Simulation summary

Ti2In in I4/mmm / LDA / conventional cell volume 104.5 Å³ / number of formula units Z 2
trigonal Ba₃Ca₂O₅ (barium calcium oxide) in P3 / r2SCAN / conventional cell volume 1490 Å³ / number of atoms in the cell 80
Nb3In in Pm-3n / HSE06 / conventional cell volume 147.8 Å³ / number of atoms in the cell 8
tetragonal Ti₃WCo₂ intermetallic in P4/mmm / SevenNet-0 (machine-learned potential) / conventional cell volume (Z = 1) 84.98 Å³